First-principles data

Li2BaAsH (Cmcm) by r2SCAN -> r²SCAN bandgap excluding SOC 1.51 eV
LaZn5 (Cmmm) by r2SCAN -> nearest-neighbour Zn–Zn distance 2.49 Å, closest La–Zn contact distance 3.06 Å
Be3CdS3Se (Pmm2) by r2SCAN -> minimum optical phonon frequency ω_min at the Γ point (imaginary modes negative) 68.20 cm⁻¹
O13Pb4Sn2Ta2 (Imm2) by r2SCAN -> conduction-band effective mass 0.36 m_0
I-42d ZnGeP2(110) on I-42d ZnSiAs2(110) by HSE06 (remark: not checked against measurements) -> valence-band edge of ZnGeP2 above that of ZnSiAs2 -0.24 eV, conduction-band edge of ZnGeP2 above that of ZnSiAs2 -0.07 eV
single-layer α-In2Se3 (tetrahedral In down) contacted by TiS2 by r²SCAN+rVV10 -> Wad (unrelaxed) 0.244 J/m^2, interlayer distance 3.319 Å, contact work function 5.917 eV, ΔE_vac on adding the sheet 0.729 eV
InSnZn4 (F-43m) by r2SCAN -> plasma energy ħω_p 10.38 eV, root-mean-square Fermi velocity 14.6 ×10⁵ m/s, ρ0λ product 6.83 ×10⁻¹⁶ Ω m²
Sr4Ta3VO12 (Im-3m) by r²SCAN+U -> 400–700 nm absorption cross section per volume of a sphere in water in the small-particle limit 19 μm²/μm³, 700–1350 nm absorption cross section per volume of a sphere in water in the small-particle limit 6.6 μm²/μm³
argutite (GeO2), valence-band holes by HSE06+SOC -> S at carrier concentration 1e+18 cm⁻³ and T = 600 K 624 μV K⁻¹, S at carrier concentration 1e+19 cm⁻³ and T = 600 K 426 μV K⁻¹, S at carrier concentration 1e+20 cm⁻³ and T = 600 K 235 μV K⁻¹, S at carrier concentration 1e+21 cm⁻³ and T = 600 K 88 μV K⁻¹
BeSe2Zn (I-42d), Li(Zn), in the growth that favours it most by r²SCAN with HSE06 band edges (remark: further charges may be stable) -> defect formation energy at the valence band maximum (q = 0) 1.03 eV, defect formation energy at the valence band maximum (q = -1) 1.32 eV
BiCu3S4Sn (Pbca) by r²SCAN+rVV10 -> E_f -0.4 eV atom⁻¹
Ba3MnTi2O8 (P-3m1) by r²SCAN+U -> energy above hull (E_hull) 25 meV per atom, ρ 5.16 g/cm3
ScSe2 (P-1) by r²SCAN+rVV10 -> Bader volume averaged over Sc sites 11.1 Å³, Bader volume averaged over Se sites 32.3 Å³
FrLaHgTe3 (Cmcm) by r²SCAN+rVV10 -> energy above hull (E_hull) 0.0 meV per atom, ρ 6.57 g/cm3, heat of formation with spin-orbit effects included -1.250 eV atom⁻¹
CaH6NaRh (F-43m) by HSE06 -> calculated band gap 4.2 eV
LaOs4As12 (Im-3), -2.4% uniaxial strain along [111] by optB88-vdW -> D(E) averaged from about 0.4 eV below to about 0.4 eV above EF 0.566 states/eV per atom
In3Pd2 (P-3m1), -1% uniaxial strain along [11-20] by PBEsol -> D(E) averaged from about 0.2 eV below to about 0.2 eV above EF 0.294 states/eV per atom, ΔE vs. the undeformed cell 0.532 meV per atom, uniaxial tensile stress (negative in compression) -0.966 GPa
B5GaNi12 (Immm) by r2SCAN -> bulk resistivity times mean free path along the axis where the product is largest 22.8 ×10⁻¹⁶ Ω m²
FeRh9W2 (P4/mmm) by r2SCAN -> plasma energy ħω_p 4.01 eV, root-mean-square Fermi velocity 3.91 ×10⁵ m/s, ρ0λ product 13.3 ×10⁻¹⁶ Ω m², minimum plasma frequency 3.75 eV, largest principal value of ωp 4.14 eV, ρ × λ (best axis) 12.2 ×10⁻¹⁶ Ω m²
Cl2INbO (C2) by r²SCAN+rVV10 -> volume 26 Å³/atom
Y2ZrIr3 (P4/mmm) by PET-MAD-S 1.6 (machine-learned potential) -> Voigt–Reuss–Hill shear modulus 37.81 GPa, Young's modulus (Voigt–Reuss–Hill average) 104.2 GPa, elastic stiffness coefficient c11 167.2 GPa, elastic stiffness coefficient c12 128.3 GPa, elastic stiffness coefficient c13 120.7 GPa, elastic stiffness coefficient c33 204.0 GPa
CoPtSi4Y2 (Amm2) by r2SCAN -> bulk modulus B 135 GPa
SbSeCl (Pnma) by r²SCAN+rVV10 shifted to the HSE06 gap -> RI (long-wavelength limit) 2.89, electronic part of the relative permittivity (εel) 8.36, refractive index n (λ = 589 nm) 3.23, long-wavelength refractive-index anisotropy 0.315, birefringence at a wavelength of 589 nm 0.440, direct optical absorption onset E_onset at 1 μm⁻¹ 2.31 eV
Au2GaPd (Fmmm) by r2SCAN -> magnitude of the Ga quadrupole coupling constant 20.6 MHz, Ga NQR frequency ν_NQR (highest line) 11.0 MHz